{"compound": "CuLa2SbS5", "space_group": "Ima2", "system": "electron transport", "method": "HSE06 with spin–orbit coupling", "Seebeck coefficient α for a doping density of 1e+18/cm³ at 600 K [uV/K]": -660, "Seebeck coefficient α for a doping density of 1e+19/cm³ at 600 K [uV/K]": -462, "Seebeck coefficient α for a doping density of 1e+20/cm³ at 600 K [uV/K]": -266, "Seebeck coefficient α for a doping density of 1e+21/cm³ at 600 K [uV/K]": -81}
{"compound": "stannous fluoborate (Sn(BF4)2)", "space_group": "C2/m", "system": "electron transport", "method": "HSE06 with spin–orbit coupling", "Seebeck coefficient α for a doping density of 1e+18/cm³ at 600 K [uV/K]": -625, "Seebeck coefficient α for a doping density of 1e+19/cm³ at 600 K [uV/K]": -427, "Seebeck coefficient α for a doping density of 1e+20/cm³ at 600 K [uV/K]": -235, "Seebeck coefficient α for a doping density of 1e+21/cm³ at 600 K [uV/K]": -83}
{"compound": "Sc2Mo3O12", "space_group": "Pbcn", "system": "electrons", "method": "HSE06", "Seebeck coefficient α for a doping density of 1e+18/cm³ at 600 K [uV/K]": -686, "Seebeck coefficient α for a doping density of 1e+19/cm³ at 600 K [uV/K]": -488, "Seebeck coefficient α for a doping density of 1e+20/cm³ at 600 K [uV/K]": -291, "Seebeck coefficient α for a doping density of 1e+21/cm³ at 600 K [uV/K]": -108}
{"compound": "NaBS2O8", "space_group": "P2/c", "system": "electrons", "method": "HSE06 with spin–orbit coupling", "Seebeck coefficient α for a doping density of 1e+18/cm³ at 600 K [uV/K]": -514, "Seebeck coefficient α for a doping density of 1e+19/cm³ at 600 K [uV/K]": -318, "Seebeck coefficient α for a doping density of 1e+20/cm³ at 600 K [uV/K]": -140}
{"compound": "CaMg5Se6", "space_group": "C2/m", "system": "electrons", "method": "r2SCAN with spin–orbit coupling", "Seebeck coefficient α for a doping density of 1e+18/cm³ at 600 K [uV/K]": -541, "Seebeck coefficient α for a doping density of 1e+19/cm³ at 600 K [uV/K]": -345, "Seebeck coefficient α for a doping density of 1e+20/cm³ at 600 K [uV/K]": -168, "Seebeck coefficient α for a doping density of 1e+21/cm³ at 600 K [uV/K]": -54}
{"compound": "In2Mg3S6", "space_group": "R3", "system": "electron transport", "method": "r2SCAN with spin–orbit coupling", "Seebeck coefficient α for a doping density of 1e+18/cm³ at 600 K [uV/K]": -427, "Seebeck coefficient α for a doping density of 1e+19/cm³ at 600 K [uV/K]": -235, "Seebeck coefficient α for a doping density of 1e+20/cm³ at 600 K [uV/K]": -84}
{"compound": "Cu3NbTe3Se", "space_group": "R3m", "system": "holes", "method": "r2SCAN with spin–orbit coupling", "remark": "The undoped crystal's own electrons and holes change the coefficient by 10 μV/K or more up to 10¹⁸ per cm³ at 900 K, and the second set's often at heavier doping and lower temperature too. Those values hang on the gap, and on giving electrons and holes the same relaxation time. r2SCAN usually makes a gap too narrow. HSE06 gives these bands a gap of 1.40 eV", "Seebeck coefficient α for a doping density of 1e+18/cm³ at 600 K [uV/K]": 498, "Seebeck coefficient α for a doping density of 1e+19/cm³ at 600 K [uV/K]": 305, "Seebeck coefficient α for a doping density of 1e+20/cm³ at 600 K [uV/K]": 152, "Seebeck coefficient α for a doping density of 1e+21/cm³ at 600 K [uV/K]": 89}
{"compound": "vanadium diarsenide (VAs2)", "space_group": "C2/m", "system": "electron transport", "method": "r2SCAN with spin–orbit coupling", "remark": "The undoped crystal's own electrons and holes change the coefficient by 10 μV/K or more up to 10²⁰ per cm³ at 300 K, up to 10²¹ at 600 K and up to 10²¹ at 900 K, and the second set's often at heavier doping and lower temperature too. Those values hang on the overlap, and on giving electrons and holes the same relaxation time. r2SCAN can close a real gap. HSE06 gives these bands no gap", "Seebeck coefficient α for a doping density of 1e+18/cm³ at 600 K [uV/K]": -27, "Seebeck coefficient α for a doping density of 1e+19/cm³ at 600 K [uV/K]": -27, "Seebeck coefficient α for a doping density of 1e+20/cm³ at 600 K [uV/K]": -34, "Seebeck coefficient α for a doping density of 1e+21/cm³ at 600 K [uV/K]": -50}
{"compound": "bismuth indate (BiInO3)", "space_group": "Pnma", "system": "electron transport", "method": "HSE06 with spin–orbit coupling", "Seebeck coefficient α for a doping density of 1e+18/cm³ at 600 K [uV/K]": -673, "Seebeck coefficient α for a doping density of 1e+19/cm³ at 600 K [uV/K]": -475, "Seebeck coefficient α for a doping density of 1e+20/cm³ at 600 K [uV/K]": -284, "Seebeck coefficient α for a doping density of 1e+21/cm³ at 600 K [uV/K]": -120}
{"compound": "Sn2Mg2AsP3", "space_group": "C2", "system": "electron transport", "method": "HSE06 with spin–orbit coupling", "Seebeck coefficient α for a doping density of 1e+18/cm³ at 600 K [uV/K]": -362, "Seebeck coefficient α for a doping density of 1e+19/cm³ at 600 K [uV/K]": -190, "Seebeck coefficient α for a doping density of 1e+20/cm³ at 600 K [uV/K]": -148, "Seebeck coefficient α for a doping density of 1e+21/cm³ at 600 K [uV/K]": -106}
{"compound": "AlY3C", "space_group": "Pm-3m", "system": "electron transport", "method": "r2SCAN with spin–orbit coupling", "remark": "The undoped crystal's own electrons and holes change the coefficient by 10 μV/K or more up to 10²⁰ per cm³ at 300 K, up to 10²⁰ at 600 K and up to 10²¹ at 900 K, and the second set's often at heavier doping and lower temperature too. Those values hang on the overlap, and on giving electrons and holes the same relaxation time. r2SCAN can close a real gap. HSE06 gives these bands no gap", "Seebeck coefficient α for a doping density of 1e+18/cm³ at 600 K [uV/K]": -27, "Seebeck coefficient α for a doping density of 1e+19/cm³ at 600 K [uV/K]": -29, "Seebeck coefficient α for a doping density of 1e+20/cm³ at 600 K [uV/K]": -46, "Seebeck coefficient α for a doping density of 1e+21/cm³ at 600 K [uV/K]": -66}
{"compound": "Sr4Al6MoO16", "space_group": "I-4m2", "system": "electrons", "method": "HSE06 with spin–orbit coupling", "remark": "The electrons are so heavy that they may hop rather than move in bands, which the calculation assumes", "Seebeck coefficient α for a doping density of 1e+18/cm³ at 600 K [uV/K]": -727, "Seebeck coefficient α for a doping density of 1e+19/cm³ at 600 K [uV/K]": -529, "Seebeck coefficient α for a doping density of 1e+20/cm³ at 600 K [uV/K]": -330, "Seebeck coefficient α for a doping density of 1e+21/cm³ at 600 K [uV/K]": -123}
{"compound": "AgBiMo2O8", "space_group": "I-4", "system": "electrons", "method": "HSE06 with spin–orbit coupling", "Seebeck coefficient α for a doping density of 1e+18/cm³ at 600 K [uV/K]": -696, "Seebeck coefficient α for a doping density of 1e+19/cm³ at 600 K [uV/K]": -498, "Seebeck coefficient α for a doping density of 1e+20/cm³ at 600 K [uV/K]": -303, "Seebeck coefficient α for a doping density of 1e+21/cm³ at 600 K [uV/K]": -128}
{"compound": "MoWSe4", "space_group": "P-3m1", "system": "electron transport", "method": "HSE06 with spin–orbit coupling", "Seebeck coefficient α for a doping density of 1e+18/cm³ at 600 K [uV/K]": -678, "Seebeck coefficient α for a doping density of 1e+19/cm³ at 600 K [uV/K]": -480, "Seebeck coefficient α for a doping density of 1e+20/cm³ at 600 K [uV/K]": -285, "Seebeck coefficient α for a doping density of 1e+21/cm³ at 600 K [uV/K]": -114}
{"compound": "BaSrCaSeO6", "space_group": "F-43m", "system": "electrons", "method": "HSE06 with spin–orbit coupling", "Seebeck coefficient α for a doping density of 1e+18/cm³ at 600 K [uV/K]": -498, "Seebeck coefficient α for a doping density of 1e+19/cm³ at 600 K [uV/K]": -302, "Seebeck coefficient α for a doping density of 1e+20/cm³ at 600 K [uV/K]": -130, "Seebeck coefficient α for a doping density of 1e+21/cm³ at 600 K [uV/K]": -76}
{"compound": "hexagonal BaZrSe3", "space_group": "P63/mmc", "system": "holes", "method": "r2SCAN with spin–orbit coupling", "remark": "The undoped crystal's own electrons and holes change the coefficient by 10 μV/K or more up to 10¹⁹ per cm³ at 300 K, up to 10²⁰ at 600 K and up to 10²⁰ at 900 K, and the second set's often at heavier doping and lower temperature too. Those values hang on the gap, and on giving electrons and holes the same relaxation time. r2SCAN can close a real gap. HSE06 gives these bands a gap of 0.02 eV", "Seebeck coefficient α for a doping density of 1e+18/cm³ at 600 K [uV/K]": 6, "Seebeck coefficient α for a doping density of 1e+19/cm³ at 600 K [uV/K]": 22, "Seebeck coefficient α for a doping density of 1e+20/cm³ at 600 K [uV/K]": 136, "Seebeck coefficient α for a doping density of 1e+21/cm³ at 600 K [uV/K]": 121}
{"compound": "AgAlSeS", "space_group": "I212121", "system": "electrons", "method": "r2SCAN with spin–orbit coupling", "Seebeck coefficient α for a doping density of 1e+18/cm³ at 600 K [uV/K]": -386, "Seebeck coefficient α for a doping density of 1e+19/cm³ at 600 K [uV/K]": -198, "Seebeck coefficient α for a doping density of 1e+20/cm³ at 600 K [uV/K]": -64}
{"compound": "disodium hexahydroxoplatinate (Na2Pt(OH)6)", "space_group": "P-3", "system": "free holes", "method": "HSE06 with spin–orbit coupling", "remark": "The holes are so heavy that they may hop rather than move in bands, which the calculation assumes", "Seebeck coefficient α for a doping density of 1e+18/cm³ at 600 K [uV/K]": 826, "Seebeck coefficient α for a doping density of 1e+19/cm³ at 600 K [uV/K]": 628, "Seebeck coefficient α for a doping density of 1e+20/cm³ at 600 K [uV/K]": 429, "Seebeck coefficient α for a doping density of 1e+21/cm³ at 600 K [uV/K]": 228}
{"compound": "Zn(HSO4)2", "space_group": "P21/c", "system": "holes", "method": "r2SCAN with spin–orbit coupling", "Seebeck coefficient α for a doping density of 1e+18/cm³ at 600 K [uV/K]": 749, "Seebeck coefficient α for a doping density of 1e+19/cm³ at 600 K [uV/K]": 550, "Seebeck coefficient α for a doping density of 1e+20/cm³ at 600 K [uV/K]": 354, "Seebeck coefficient α for a doping density of 1e+21/cm³ at 600 K [uV/K]": 172}
{"compound": "HgNa2O2", "space_group": "I4/mmm", "system": "electron transport", "method": "r2SCAN with spin–orbit coupling", "Seebeck coefficient α for a doping density of 1e+18/cm³ at 600 K [uV/K]": -673, "Seebeck coefficient α for a doping density of 1e+19/cm³ at 600 K [uV/K]": -475, "Seebeck coefficient α for a doping density of 1e+20/cm³ at 600 K [uV/K]": -277, "Seebeck coefficient α for a doping density of 1e+21/cm³ at 600 K [uV/K]": -89}
{"compound": "LaZnPO", "space_group": "P4/nmm", "system": "holes", "method": "r2SCAN with spin–orbit coupling", "remark": "The undoped crystal's own electrons and holes change the coefficient by 10 μV/K or more up to 10¹⁸ per cm³ at 900 K, and the second set's often at heavier doping and lower temperature too. Those values hang on the gap, and on giving electrons and holes the same relaxation time. r2SCAN usually makes a gap too narrow. HSE06 gives these bands a gap of 1.40 eV", "Seebeck coefficient α for a doping density of 1e+18/cm³ at 600 K [uV/K]": 644, "Seebeck coefficient α for a doping density of 1e+19/cm³ at 600 K [uV/K]": 447, "Seebeck coefficient α for a doping density of 1e+20/cm³ at 600 K [uV/K]": 255, "Seebeck coefficient α for a doping density of 1e+21/cm³ at 600 K [uV/K]": 84}
{"compound": "C4H6N11NaO2", "space_group": "C2/c", "system": "free holes", "method": "HSE06 with spin–orbit coupling", "Seebeck coefficient α for a doping density of 1e+18/cm³ at 600 K [uV/K]": 701, "Seebeck coefficient α for a doping density of 1e+19/cm³ at 600 K [uV/K]": 502, "Seebeck coefficient α for a doping density of 1e+20/cm³ at 600 K [uV/K]": 305, "Seebeck coefficient α for a doping density of 1e+21/cm³ at 600 K [uV/K]": 112}
{"compound": "MgBaSe2", "space_group": "Cmcm", "system": "electron transport", "method": "r2SCAN with spin–orbit coupling", "Seebeck coefficient α for a doping density of 1e+18/cm³ at 600 K [uV/K]": -490, "Seebeck coefficient α for a doping density of 1e+19/cm³ at 600 K [uV/K]": -295, "Seebeck coefficient α for a doping density of 1e+20/cm³ at 600 K [uV/K]": -122}
{"compound": "Bi6Sr4O19", "space_group": "I23", "system": "electron transport", "method": "r2SCAN with spin–orbit coupling", "remark": "The undoped crystal's own electrons and holes change the coefficient by 10 μV/K or more up to 10¹⁹ per cm³ at 900 K, and the second set's often at heavier doping and lower temperature too. Those values hang on the gap, and on giving electrons and holes the same relaxation time. r2SCAN usually makes a gap too narrow. HSE06 gives these bands a gap of 1.57 eV", "Seebeck coefficient α for a doping density of 1e+18/cm³ at 600 K [uV/K]": -456, "Seebeck coefficient α for a doping density of 1e+19/cm³ at 600 K [uV/K]": -268, "Seebeck coefficient α for a doping density of 1e+20/cm³ at 600 K [uV/K]": -104}
{"compound": "Mg4Te3Se", "space_group": "P-4m2", "system": "free holes", "method": "HSE06 with spin–orbit coupling", "Seebeck coefficient α for a doping density of 1e+18/cm³ at 600 K [uV/K]": 634, "Seebeck coefficient α for a doping density of 1e+19/cm³ at 600 K [uV/K]": 437, "Seebeck coefficient α for a doping density of 1e+20/cm³ at 600 K [uV/K]": 253, "Seebeck coefficient α for a doping density of 1e+21/cm³ at 600 K [uV/K]": 108}
{"compound": "δ-germanium disulphide", "system": "free holes", "method": "r2SCAN with spin–orbit coupling", "Seebeck coefficient α for a doping density of 1e+18/cm³ at 600 K [uV/K]": 726, "Seebeck coefficient α for a doping density of 1e+19/cm³ at 600 K [uV/K]": 527, "Seebeck coefficient α for a doping density of 1e+20/cm³ at 600 K [uV/K]": 328, "Seebeck coefficient α for a doping density of 1e+21/cm³ at 600 K [uV/K]": 124}
{"compound": "ZrBaN2", "space_group": "P4/nmm", "system": "electron transport", "method": "r2SCAN with spin–orbit coupling", "Seebeck coefficient α for a doping density of 1e+18/cm³ at 600 K [uV/K]": -519, "Seebeck coefficient α for a doping density of 1e+19/cm³ at 600 K [uV/K]": -321, "Seebeck coefficient α for a doping density of 1e+20/cm³ at 600 K [uV/K]": -127}
{"compound": "scandium(III) iodate (Sc(IO3)3)", "space_group": "R-3", "system": "free holes", "method": "r2SCAN with spin–orbit coupling", "remark": "The holes are so heavy that they may hop rather than move in bands, which the calculation assumes", "Seebeck coefficient α for a doping density of 1e+18/cm³ at 600 K [uV/K]": 822, "Seebeck coefficient α for a doping density of 1e+19/cm³ at 600 K [uV/K]": 624, "Seebeck coefficient α for a doping density of 1e+20/cm³ at 600 K [uV/K]": 425, "Seebeck coefficient α for a doping density of 1e+21/cm³ at 600 K [uV/K]": 228}
{"compound": "niobium(V) oxytriiodide (NbOI3)", "space_group": "C2", "system": "free holes", "method": "r2SCAN with spin–orbit coupling", "remark": "The undoped crystal's own electrons and holes change the coefficient by 10 μV/K or more up to 10¹⁹ per cm³ at 900 K, and the second set's often at heavier doping and lower temperature too. Those values hang on the gap, and on giving electrons and holes the same relaxation time. r2SCAN usually makes a gap too narrow. HSE06 gives these bands a gap of 1.42 eV", "Seebeck coefficient α for a doping density of 1e+18/cm³ at 600 K [uV/K]": 666, "Seebeck coefficient α for a doping density of 1e+19/cm³ at 600 K [uV/K]": 469, "Seebeck coefficient α for a doping density of 1e+20/cm³ at 600 K [uV/K]": 271, "Seebeck coefficient α for a doping density of 1e+21/cm³ at 600 K [uV/K]": 74}
{"compound": "CdMg2O3", "space_group": "Cc", "system": "electron transport", "method": "HSE06 with spin–orbit coupling", "Seebeck coefficient α for a doping density of 1e+18/cm³ at 600 K [uV/K]": -442, "Seebeck coefficient α for a doping density of 1e+19/cm³ at 600 K [uV/K]": -249, "Seebeck coefficient α for a doping density of 1e+20/cm³ at 600 K [uV/K]": -91}
{"compound": "titanium disulphide (TiS2)", "space_group": "R-3m", "system": "free holes", "method": "r2SCAN with spin–orbit coupling", "remark": "The undoped crystal's own electrons and holes change the coefficient by 10 μV/K or more up to 10¹⁹ per cm³ at 300 K, up to 10²⁰ at 600 K and up to 10²⁰ at 900 K, and the second set's often at heavier doping and lower temperature too. Those values hang on the gap, and on giving electrons and holes the same relaxation time. r2SCAN usually makes a gap too narrow. HSE06 gives these bands a gap of 0.61 eV", "Seebeck coefficient α for a doping density of 1e+18/cm³ at 600 K [uV/K]": 89, "Seebeck coefficient α for a doping density of 1e+19/cm³ at 600 K [uV/K]": 124, "Seebeck coefficient α for a doping density of 1e+20/cm³ at 600 K [uV/K]": 162, "Seebeck coefficient α for a doping density of 1e+21/cm³ at 600 K [uV/K]": 64}
{"compound": "BiKRb2F6", "space_group": "Fm-3m", "system": "free holes", "method": "r2SCAN with spin–orbit coupling", "Seebeck coefficient α for a doping density of 1e+18/cm³ at 600 K [uV/K]": 773, "Seebeck coefficient α for a doping density of 1e+19/cm³ at 600 K [uV/K]": 574, "Seebeck coefficient α for a doping density of 1e+20/cm³ at 600 K [uV/K]": 376, "Seebeck coefficient α for a doping density of 1e+21/cm³ at 600 K [uV/K]": 175}